DFT results

Q: What does DFT (r2SCAN) give for Sc2ZrGa4 (No. 71)?
A: The convex hull distance ΔE_hull is 44 meV atom⁻¹, the E_coh per atom is 4.22 eV per atom, the density of states at the Fermi energy is 0.51 per eV per atom, the bare electronic specific heat coefficient γ is 8.40 mJ/(mol K²) and the mass per unit volume is 5.77 g/cc.